DFT results

Compound	Space group	Case	Theory	Remark	Result	measured
Sr2In2Al	C2/m	-	DFT-r2SCAN	-	energy above the hull (EAH) 9 meV per atom; E_coh 2.89 eV atom⁻¹; density of states at the Fermi level 0.42 per eV per atom; unenhanced Sommerfeld coefficient γ 4.95 mJ/(mol K²); density 4.65 g cm⁻³	-
TiNbSn2As2	P4mm	-	PBEsol+DMFT	-	electronic specific heat coefficient C_el/T 4.182 mJ/(mol K²)	-
Ni5Zn4Ga intermetallic	P4/mmm	-	DFT-r2SCAN	-	energy above the hull (EAH) 12 meV per atom; E_coh 3.48 eV atom⁻¹; density of states at the Fermi level 0.38 per eV per atom; unenhanced Sommerfeld coefficient γ 8.9 mJ/(mol K²); density 8.91 g cm⁻³	-
V2In intermetallic	I4/mmm	-	PBEsol+DMFT	-	electronic specific heat coefficient C_el/T 7.008 mJ/(mol K²)	-
B2Ba2MgO6	R-3m	-	DFT-r2SCAN	-	lowest zone-center optical phonon frequency (negative if imaginary) 65.08 cm^-1; isotropically averaged linear thermal expansion coefficient (TEC) at 300 K 13.50 ppm/K; Grüneisen parameter at 300 K 1.588; C_p at 300 K 192.8 J/(mol K); S(298.15 K) 211.6 J/(mol K)	-
scandium palladium silicide (Sc5Pd4Si6)	Immm	-	DFT-r2SCAN	-	C_v(50 K) 63 J/(mol K); C_v(100 K) 180 J/(mol K); C_v(200 K) 294 J/(mol K); C_v(298 K) 333 J/(mol K); C_v(600 K) 363 J/(mol K); C_v(1000 K) 370 J/(mol K)	-
BaSr4Ir	C2/m	-	DFT-r2SCAN	-	energy above the hull (EAH) 82 meV per atom; E_coh 2.82 eV atom⁻¹; density of states at the Fermi level 0.62 per eV per atom; unenhanced Sommerfeld coefficient γ 8.82 mJ/(mol K²); density 3.91 g cm⁻³; formation energy with SOC -0.082 eV atom⁻¹	-
Mn3Co intermetallic	P-4m2	-	PBEsol+DMFT	-	electronic specific heat coefficient C_el/T 22.992 mJ/(mol K²)	-
zirconium gallium silicide (ZrGaSi2)	Cmcm	-	PET-MAD, harmonic, at constant volume, on a structure that the potential relaxed and DFT didn't	-	constant-volume heat capacity C_V at 298 K (MLIP, harmonic approximation) 90.0 J/(mol K)	-
FeZn3 intermetallic	I4/mmm	-	PBEsol+DMFT	-	electronic specific heat coefficient C_el/T 47.52 mJ/(mol K²)	-
non-crystalline Zn30.1In13.2Si2.3O54.4	-	-	r2SCAN+rVV10	a learned potential made the glass	vibrational entropy (300 K) 2.77 k_B per atom; E_ZPE 60.7 meV per atom	-
Zr5GaSn3	P63/mcm	-	ab initio molecular dynamics (r2SCAN, at a learned potential's melting point)	-	enthalpy of fusion from ab initio molecular dynamics 414.9 kJ/mol; volume change on melting 9.6 %; solid-phase volume V_s at the calculated T_m (AIMD) 23.17 Å³/atom; DFT-MD liquid density ρ_L at the computed T_m 6.41 g cm⁻³; mean self-diffusion coefficient D of the liquid at the calculated melting temperature from ab initio molecular dynamics 3.2 10⁻⁵ cm²/s; DFT-MD melt DOS(E_F) at the computed melting point 0.90 per eV and atom	-
Pt3Pd intermetallic	I4/mmm	-	PBEsol+DMFT	-	electronic specific heat coefficient C_el/T 18.788 mJ/(mol K²)	-
CaAuBi	F-43m	-	r2SCAN, quasi-harmonic to first order, at constant pressure, with the electrons' part, if any	-	heat capacity at constant pressure at 300 K (r2SCAN) 75.3 J/(mol K)	-
cobalt rhodium fluoride (CoRhF6)	P-1	-	r2SCAN+U	-	entropy of lattice vibrations at 50 K 12.0 J/(mol K); entropy of lattice vibrations at 100 K 45.6 J/(mol K); entropy of lattice vibrations at 200 K 118.4 J/(mol K); entropy of lattice vibrations at 298 K 178.4 J/(mol K); entropy of lattice vibrations at 600 K 302.4 J/(mol K); entropy of lattice vibrations at 1000 K 400.8 J/(mol K)	-
TiCo4Ir intermetallic	F-43m	-	DFT-r2SCAN	-	energy above the hull (EAH) 73 meV per atom; E_coh 5.36 eV atom⁻¹; density of states at the Fermi level 0.69 per eV per atom; unenhanced Sommerfeld coefficient γ 9.72 mJ/(mol K²); density 10.87 g cm⁻³; formation energy with SOC -0.245 eV atom⁻¹	-
O3Te	R-3c	pressurized to 6 GPa	DFT-PBEsol	-	S(298.15 K) 62.96 J/(mol K)	O3Te (R-3c) at ambient pressure: standard entropy 63.48 J/(mol K) (298 K)
TiNiIn5 intermetallic	P4/mmm	-	PBEsol+DMFT	-	electronic specific heat coefficient C_el/T 12.054 mJ/(mol K²)	-
vanadium oxide (VO2)	I4_1/amd	-	PBEsol+DMFT	-	electronic specific heat coefficient C_el/T 35.49 mJ/(mol K²)	-
Zr7Mo intermetallic	P4/mmm	-	PBEsol+DMFT	-	electronic specific heat coefficient C_el/T 29.072 mJ/(mol K²)	-
barium silver copper oxide (Ba2AgCuO4)	P4/mmm	-	PBEsol+DMFT	-	electronic specific heat coefficient C_el/T 1.640 mJ/(mol K²)	-
AuLaLiO6Y	P2_1	element: Au	r2SCAN, harmonic	-	r2SCAN first phonon gap ω_top/ω_bottom (no gap = 1) 1.03; vibrational zero-point energy at the r²SCAN level 61.6 meV per atom; phonon entropy at 298 K calculated with r2SCAN 206 J/(mol K); average vibrational frequency of Au (r2SCAN) 203 cm^-1; mean force constant of Au (r2SCAN) 781 N/m; RMS displacement of Au along one axis at 0 K (r2SCAN) 0.0258 angstrom	-
sodium iridium oxide (Na3IrO4)	Cmmm	-	DFT-r2SCAN	-	entropy of lattice vibrations at 50 K 9.6 J/(mol K); entropy of lattice vibrations at 100 K 36.8 J/(mol K); entropy of lattice vibrations at 200 K 102.4 J/(mol K); entropy of lattice vibrations at 298 K 160.0 J/(mol K); entropy of lattice vibrations at 600 K 282.4 J/(mol K); entropy of lattice vibrations at 1000 K 380.8 J/(mol K)	-
hafnium tantalum telluride (Hf2TaTe6)	C2/m	-	r2SCAN+rVV10	-	energy above the hull (EAH) 45 meV per atom; E_coh 4.83 eV atom⁻¹; density of states at the Fermi level 0.38 per eV per atom; unenhanced Sommerfeld coefficient γ 8.01 mJ/(mol K²); density 7.98 g cm⁻³; formation energy with SOC -0.749 eV atom⁻¹	-